Calculated properties

V₂MoGe₆ (No. 21) / r²SCAN / ħω_p 1.81 eV / rms electron group velocity at EF 2.62 ×10⁵ m/s / ρ0 × λ 45.1 ×10⁻¹⁶ Ω m² / minimum plasma frequency 1.74 eV / ħω_p (max) 1.86 eV / ρλ product along the best axis 41.1 ×10⁻¹⁶ Ω m²
Y₂Co₅GaB₂ (No. 127) / r²SCAN / ħω_p 1.79 eV / rms electron group velocity at EF 2.24 ×10⁵ m/s / ρ0 × λ 38.1 ×10⁻¹⁶ Ω m² / minimum plasma frequency 1.51 eV / ħω_p (max) 2.26 eV / ρλ product along the best axis 25.1 ×10⁻¹⁶ Ω m²
MnPd₃Pt₂ (No. 65) / r²SCAN / ħω_p 4.46 eV / rms electron group velocity at EF 3.56 ×10⁵ m/s / ρ0 × λ 10.5 ×10⁻¹⁶ Ω m² / minimum plasma frequency 3.40 eV / ħω_p (max) 4.93 eV / ρλ product along the best axis 8.99 ×10⁻¹⁶ Ω m²
Hf₃Au₅ (No. 123) / r²SCAN / ħω_p 2.77 eV / rms electron group velocity at EF 3.51 ×10⁵ m/s / ρ0 × λ 24.4 ×10⁻¹⁶ Ω m² / minimum plasma frequency 1.72 eV / ħω_p (max) 3.17 eV / ρλ product along the best axis 19.2 ×10⁻¹⁶ Ω m²